Task: estimate the r²SCAN result for Cu3In2(PO4)4 (P21/c).
Answer: one-dimensional r.m.s. amplitude of vibration of copper atoms at 298 K 0.088 Å, one-dimensional r.m.s. amplitude of vibration of indium atoms at 298 K 0.070 Å, one-dimensional r.m.s. amplitude of vibration of phosphorus atoms at 298 K 0.069 Å and one-dimensional r.m.s. amplitude of vibration of oxygen atoms at 298 K 0.090 Å